DFT results

Ca6Se3O2 (C2/m) was studied in PET-MAD-S 1.6 (machine-learned potential), where its lowest optical phonon at the zone centre (negative if imaginary) equals 46.41 cm⁻¹.
GaNaI₄ (#82) was studied in DFT-PBEsol, where its lowest optical phonon at the zone centre (negative if imaginary) equals 19.91 cm⁻¹, its mean electronic relative permittivity equals 3.584, its long-wavelength refractive index (mean over directions) equals 1.893 and its birefringence (extraordinary less ordinary index) equals 0.021.
Within hybrid DFT (HSE06), Fe₂MnSi (#225) (+1.6% biaxial strain parallel to (110)) (remark: doubtful) is found to have a lowest optical phonon at the zone centre (negative if imaginary) of 195.4 cm⁻¹.
PbRhTiLi (#216) (uniaxial strain ∥ [001]: -0.5%) was studied in DFT-PBEsol, where its lowest optical phonon at the zone centre (negative if imaginary) equals 164.8 cm⁻¹, its mean electronic relative permittivity equals 22.77 and its long-wavelength refractive index (mean over directions) equals 4.772.
Bi₂ScLiO₆ (#146) was studied in DFT-PBEsol, where its lowest optical phonon at the zone centre (negative if imaginary) equals 112.7 cm⁻¹.
Mo₂V₃ (#166) was studied in DFT-PBEsol, where its lowest optical phonon at the zone centre (negative if imaginary) equals 207.7 cm⁻¹, its resistivity from phonons at 300 K (in the basal plane) equals 11.67 μΩ cm, its resistivity from phonons at 300 K (along c) equals 11.46 μΩ cm, its electron-phonon coupling constant λ equals 0.370 and its electrons' mean free path at 300 K equals 7.275 nm.
Bi₂Ba₅OSe (#123) was studied in DFT-PBEsol, where its lowest optical phonon at the zone centre (negative if imaginary) equals -86.70 cm⁻¹.
NbGe₂ (#139) was studied in DFT (r2SCAN), where its lowest optical phonon at the zone centre (negative if imaginary) equals 155.6 cm⁻¹.
Within DFT (r2SCAN), orthorhombic SnCaO₃ is found to have a lowest optical phonon at the zone centre (negative if imaginary) of 102.5 cm⁻¹, a mean electronic relative permittivity of 3.935 and a long-wavelength refractive index (mean over directions) of 1.984.
Within DFT (r2SCAN), anatase-type TaNO (+1.5% biaxial strain parallel to (001)) is found to have a lowest optical phonon at the zone centre (negative if imaginary) of 83.65 cm⁻¹, a mean electronic relative permittivity of 6.766 and a long-wavelength refractive index (mean over directions) of 2.601.
ZnPdLaSi₂ (#119) (at the lattice parameters of LaPdZnGe₂) was studied in DFT (r2SCAN), where its lowest optical phonon at the zone centre (negative if imaginary) equals 72.31 cm⁻¹.
Mo₅Ta (#65) (at 5 GPa) was studied in hybrid DFT (HSE06), where its lowest optical phonon at the zone centre (negative if imaginary) equals 167.9 cm⁻¹.